First-principles data

Formula  Space group  Method  Result
Y₃RuGa₃Si₂  P6̄2m  DFT (r2SCAN)  energy above hull 102 meV/atom; cohesive energy 4.81 eV/atom; states at Fermi level 0.34 per eV per atom; unenhanced Sommerfeld coefficient 7.11 mJ/(mol K²); density 6.07 g/cm³
CoNiGe  P6₃/mmc  DFT (r2SCAN)  energy above hull 44 meV/atom; cohesive energy 4.55 eV/atom; states at Fermi level 0.24 per eV per atom; unenhanced Sommerfeld coefficient 1.68 mJ/(mol K²); density 9.05 g/cm³
Mg₄Rh₃Au  R3̄m  DFT (r2SCAN)  energy above hull 0.0 meV/atom; cohesive energy 3.87 eV/atom; states at Fermi level 0.37 per eV per atom; unenhanced Sommerfeld coefficient 7.04 mJ/(mol K²); density 8.24 g/cm³; formation energy with spin-orbit coupling -0.553 eV/atom
Ac₄SbBr₅  C2/m  r²SCAN+rVV10  energy above hull 127 meV/atom; cohesive energy 4.33 eV/atom; states at Fermi level 0.29 per eV per atom; unenhanced Sommerfeld coefficient 6.9 mJ/(mol K²); density 6.32 g/cm³; formation energy with spin-orbit coupling -1.759 eV/atom
Ca₂Pd₃Sb₄  I4/mmm  DFT (r2SCAN)  energy above hull 20 meV/atom; cohesive energy 3.73 eV/atom; states at Fermi level 0.41 per eV per atom; unenhanced Sommerfeld coefficient 8.64 mJ/(mol K²); density 6.96 g/cm³; formation energy with spin-orbit coupling -0.766 eV/atom
Rb₄AgZn₃F₁₂  Im3̄m  DFT (r2SCAN)  energy above hull 19 meV/atom; cohesive energy 3.65 eV/atom; states at Fermi level 0.24 per eV per atom; unenhanced Sommerfeld coefficient 11.2 mJ/(mol K²); density 4.98 g/cm³
Nb₆NiGa  Pm3̄  DFT (r2SCAN)  energy above hull 63 meV/atom; cohesive energy 5.90 eV/atom; states at Fermi level 0.95 per eV per atom; unenhanced Sommerfeld coefficient 17.84 mJ/(mol K²); density 8.50 g/cm³
BaAuSe₃  P2₁/m  r²SCAN+rVV10  energy above hull 112 meV/atom; cohesive energy 3.74 eV/atom; states at Fermi level 0.11 per eV per atom; unenhanced Sommerfeld coefficient 1.25 mJ/(mol K²); density 6.22 g/cm³; formation energy with spin-orbit coupling -0.906 eV/atom
Mg3Ga13  Amm2  DFT (r2SCAN)  energy above hull 110 meV/atom; cohesive energy 2.61 eV/atom; states at Fermi level 0.38 per eV per atom; unenhanced Sommerfeld coefficient 14.1 mJ/(mol K²); density 5.65 g/cm³
ScTiSnC  P6₃mc  DFT (r2SCAN)  energy above hull 44 meV/atom; cohesive energy 5.69 eV/atom; states at Fermi level 0.29 per eV per atom; unenhanced Sommerfeld coefficient 2.72 mJ/(mol K²); density 5.67 g/cm³; formation energy with spin-orbit coupling -0.794 eV/atom
Ni₄Pt₅  I4/mmm  DFT (r2SCAN)  energy above hull 41 meV/atom; cohesive energy 5.31 eV/atom; states at Fermi level 1.19 per eV per atom; unenhanced Sommerfeld coefficient 25.11 mJ/(mol K²); density 16.61 g/cm³; formation energy with spin-orbit coupling -0.079 eV/atom
YGaSi  P3m1  DFT (r2SCAN)  energy above hull 28 meV/atom; cohesive energy 4.58 eV/atom; states at Fermi level 0.16 per eV per atom; unenhanced Sommerfeld coefficient 1.14 mJ/(mol K²); density 5.24 g/cm³
Sr6AsS4  Cmcm  r²SCAN+rVV10  energy above hull 47 meV/atom; cohesive energy 4.53 eV/atom; states at Fermi level 0.02 per eV per atom; unenhanced Sommerfeld coefficient 0.7 mJ/(mol K²); density 3.75 g/cm³
Ta₆WRu₃  P2₁/m  DFT (r2SCAN)  energy above hull 10 meV/atom; cohesive energy 7.79 eV/atom; states at Fermi level 0.32 per eV per atom; unenhanced Sommerfeld coefficient 7.5 mJ/(mol K²); density 16.02 g/cm³; formation energy with spin-orbit coupling -0.340 eV/atom
PdPtSi  Pnma  DFT (r2SCAN)  energy above hull 0.0 meV/atom; cohesive energy 5.56 eV/atom; states at Fermi level 0.18 per eV per atom; unenhanced Sommerfeld coefficient 1.26 mJ/(mol K²); density 12.58 g/cm³; formation energy with spin-orbit coupling -0.728 eV/atom
YRh₂Sn₄  Pnma  DFT (r2SCAN)  energy above hull 11 meV/atom; cohesive energy 4.63 eV/atom; states at Fermi level 0.28 per eV per atom; unenhanced Sommerfeld coefficient 4.55 mJ/(mol K²); density 8.72 g/cm³; formation energy with spin-orbit coupling -0.618 eV/atom
Mg2Ir5Si3  Cmc21  DFT (r2SCAN)  energy above hull 62 meV/atom; cohesive energy 5.93 eV/atom; states at Fermi level 0.36 per eV per atom; unenhanced Sommerfeld coefficient 8.5 mJ/(mol K²); density 12.59 g/cm³; formation energy with spin-orbit coupling -0.601 eV/atom
FePt₂  I4₁/amd  DFT (r2SCAN)  energy above hull 4 meV/atom; cohesive energy 5.65 eV/atom; states at Fermi level 0.65 per eV per atom; unenhanced Sommerfeld coefficient 4.59 mJ/(mol K²); density 17.09 g/cm³; formation energy with spin-orbit coupling -0.289 eV/atom
LaMn₄Si₂  P4₂/mnm  DFT (r2SCAN)  energy above hull 8 meV/atom; cohesive energy 4.18 eV/atom; states at Fermi level 0.42 per eV per atom; unenhanced Sommerfeld coefficient 7.00 mJ/(mol K²); density 5.66 g/cm³
Pt5As  C2/m  DFT (r2SCAN)  energy above hull 74 meV/atom; cohesive energy 5.30 eV/atom; states at Fermi level 0.66 per eV per atom; unenhanced Sommerfeld coefficient 9.42 mJ/(mol K²); density 18.74 g/cm³; formation energy with spin-orbit coupling -0.056 eV/atom
B2 TiTc  -  DFT (r2SCAN)  energy above hull 0.0 meV/atom; cohesive energy 6.00 eV/atom; states at Fermi level 0.79 per eV per atom; unenhanced Sommerfeld coefficient 3.72 mJ/(mol K²); density 8.20 g/cm³
Cu₃Si  P6₃/mmc  DFT (r2SCAN)  energy above hull 56 meV/atom; cohesive energy 4.11 eV/atom; states at Fermi level 0.25 per eV per atom; unenhanced Sommerfeld coefficient 2.40 mJ/(mol K²); density 7.29 g/cm³
Pd₇Cu₄Sn  P3̄m1  DFT (r2SCAN)  energy above hull 66 meV/atom; cohesive energy 4.15 eV/atom; states at Fermi level 0.37 per eV per atom; unenhanced Sommerfeld coefficient 10.4 mJ/(mol K²); density 10.82 g/cm³; formation energy with spin-orbit coupling -0.181 eV/atom
Ti₃Ni₃PdAs₄  Pm  DFT (r2SCAN)  energy above hull 16 meV/atom; cohesive energy 4.71 eV/atom; states at Fermi level 0.19 per eV per atom; unenhanced Sommerfeld coefficient 4.8 mJ/(mol K²); density 7.28 g/cm³